Simulation summary

[DFT (r2SCAN)] AgZr/a-Al₂O₃ stack (remark: a learned potential made the glass; this method failed a lab check: effective work function on HfO₂): effective metal work function = 3.837 eV
[DFT (r2SCAN)] largely disordered RuY/a-Al₂O₃ stack, with 2 O/nm² at the interface (remark: a learned potential made the glass; this method failed its lab check): effective metal work function = 3.648 eV
[DFT (r2SCAN)] crystalline W₃Mo/a-HfSiO₄ stack, with 7 O/nm² at the interface (remark: a learned potential made the glass; this method failed its lab check): effective metal work function = 4.723 eV
[DFT (r2SCAN)] Co/a-HfO₂ stack (remark: a learned potential made the glass; this method failed a lab check: effective work function on HfO₂): effective metal work function = 4.295 eV